First-principles data

With HSE06 hybrid DFT, we obtain for Np2AsON [P3m1, trigonal] a calculated VBM–CBM gap of 1.03 eV.